DFT results

Ag2GeS3 (Imm2) was studied in r2SCAN+SOC (remark: The undoped crystal's own electrons and holes change the coefficient by 10 μV/K or more up to 10¹⁹ per cm³ at 300 K, up to 10²⁰ at 600 K and up to 10²⁰ at 900 K, and the second set's often at heavier doping and lower temperature too. Those values, of which some even have their sign reversed, hang on the gap, and on giving electrons and holes the same relaxation time. r2SCAN usually makes a gap too narrow. HSE06 gives these bands a gap of 0.80 eV), where its intrinsic Seebeck coefficient along the c axis at 300 K equals -227 μV K⁻¹, its intrinsic Seebeck coefficient along the c axis at 600 K equals -132 μV K⁻¹ and its intrinsic Seebeck coefficient along the c axis at 900 K equals -94 μV K⁻¹.

Ag3AsS4 (Pmn21) was studied in HSE06+SOC, where its thermopower S (undoped, T = 900 K) equals -618 μV K⁻¹.

ErPPd (Pnma) was studied in r2SCAN+SOC (remark: The undoped crystal's own electrons and holes change the coefficient by 10 μV/K or more up to 10¹⁹ per cm³ at 300 K, up to 10²⁰ at 600 K and up to 10²⁰ at 900 K, and the second set's often at heavier doping and lower temperature too. Those values, of which some even have their sign reversed, hang on the overlap, and on giving electrons and holes the same relaxation time. r2SCAN can close a real gap. In the DFT code and without spin-orbit coupling, HSE06 gives these bands no gap), where its intrinsic S_aa(300 K) equals -146 μV K⁻¹, its intrinsic S_aa(600 K) equals -140 μV K⁻¹, its intrinsic S_aa(900 K) equals -129 μV K⁻¹, its intrinsic b-axis thermopower at 300 K equals -5 μV K⁻¹, its intrinsic b-axis thermopower at 600 K equals -1 μV K⁻¹ and its intrinsic b-axis thermopower at 900 K equals -6 μV K⁻¹.

Within r2SCAN+SOC, B2 RhGa (Pm-3m) (remark: The undoped crystal's own electrons and holes change the coefficient by 10 μV/K or more up to 10²¹ per cm³ at 300 K, up to 10²¹ at 600 K and up to 10²¹ at 900 K, and the second set's often at heavier doping and lower temperature too. Those values, of which some even have their sign reversed, hang on the overlap, and on giving electrons and holes the same relaxation time. HSE06 gives these bands no gap) is found to have a thermopower S (undoped, T = 300 K) of -4 μV K⁻¹, a thermopower S (undoped, T = 600 K) of -9 μV K⁻¹ and a thermopower S (undoped, T = 900 K) of -14 μV K⁻¹.